Q: What does r²SCAN+rVV10 give for K₃Y₂CrSe₆ (space group C2/m, #12)?
A: The energy above the hull (EAH) is 43 meV/atom, the E_coh is 4.32 eV per atom and the ρ_calc is 4.23 g/cc.

Q: What does r²SCAN give for Zr₇O₈N₄ (space group P1̄, #2)?
A: The ⟨q_Bader⟩(Zr) is 2.56 e, the ⟨q_Bader⟩(O) is -1.38 e and the ⟨q_Bader⟩(N) is -1.73 e.

Task: estimate the r²SCAN+SOC result for a neutral Te-on-Sr antisite (next to 2 Bi and 4 Te) in Sr4BiTe3 (space group Pm-3m) (32-atom cell).
Answer: density of states N(E) averaged over approximately E_F ± 0.4 eV 0.345 states/eV per atom

Task: estimate the r²SCAN+rVV10 result for C₁₂H₂₂N₆O₁₀ (space group P1̄, #2).
Answer: elastic constant C44 3.7 GPa, elastic constant C55 8.5 GPa, elastic constant C66 7.7 GPa, elastic constant C14 3.2 GPa, elastic constant C15 5.7 GPa and elastic constant C16 8.9 GPa

Task: estimate the r²SCAN+SOC result for holes in CdIn₄As₄Se (space group R3m, #160) (remark: The undoped crystal's own electrons and holes change the coefficient by 10 μV/K or more up to 10¹⁸ per cm³ at 300 K, up to 10¹⁹ at 600 K and up to 10²⁰ at 900 K, and the second set's often at heavier doping and lower temperature too. Those values, of which some even have their sign reversed, hang on the gap, and on giving electrons and holes the same relaxation time. r2SCAN usually makes a gap too narrow. HSE06 gives these bands a gap of 0.35 eV).
Answer: max. power factor/τ (Seebeck magnitude ≥ 100 μV/K, T = 600 K) 11 ×10¹⁰ W/(m K² s)

Q: What does r²SCAN give for Zr6CrAl2 (space group P-62m)?
A: The fractional change in magnetic moment per fractional change in volume is 2.90 and the B is 91.3 GPa.

Task: estimate the r²SCAN+rVV10 result for IrF5 (space group C2/c).
Answer: largest local spin moment inside an integration sphere 0.83 μB and stabilization energy of the best altermagnetic state over the best competing magnetic state -1.4 meV per magnetic atom

Task: estimate the r²SCAN result for BaAgGe (space group Imm2, #44).
Answer: interband imaginary permittivity ε″ at 0.5 eV 9.9, interband imaginary permittivity ε″ at 0.75 eV 9.5, interband imaginary permittivity ε″ at 1 eV 12, interband imaginary permittivity ε″ at 1.25 eV 13, interband imaginary permittivity ε″ at 1.5 eV 16 and interband imaginary permittivity ε″ at 2 eV 21